Computed values

r2SCAN meta-GGA gives BiIrSe [P213] (remark: signs depend on the cell's orientation) an electronic term of the EO tensor element r41 of 0.87 pm/V.
r2SCAN meta-GGA gives Sc7Pd3 [P63mc] a computed band gap of 0.00 eV.
r2SCAN+rVV10 predicts that Cs1 Pu1 Te3 Tl1 [P21/m] has an electronic DOS at the Fermi energy of 0.37 per eV per atom.
r2SCAN meta-GGA predicts that Al5 Ir6 Ti1 [Immm] (remark: metallic, and in good metals electrons carry most of the heat) has a ratio of bulk modulus to shear modulus of 2.02, a compressional wave velocity of 5.53 km s⁻¹, a transverse elastic wave velocity vt of 3.02 km s⁻¹, a Debye sound velocity vD of 3.37 km s⁻¹, a Debye characteristic temperature of 419 K and a minimum lattice thermal conductivity of 1.1 W/mK.
GW (G0W0 from PBE) predicts that C10H10Cl2ZnN6O2 [P-1] has a computed band gap of 4.97 eV.
r2SCAN with HSE06's shift gives amorphous Si63Al37 oxynitride with 50% N (remark: a learned potential made the glass) a computed Tauc-plot optical bandgap of 5.21 eV and a real part of the refractive index at 633 nm of 1.819.
r2SCAN meta-GGA gives Ga1 O13 Pb4 Sb3 [R3m] a me* (∥ ab) of 0.30 m0 and an effective mass of electrons along the crystallographic c axis of 0.28 m0.
r2SCAN+U gives Ca1 Cu2 O3 [Cmmm] a min(E_non-FM) − EFM of -167 meV per magnetic atom.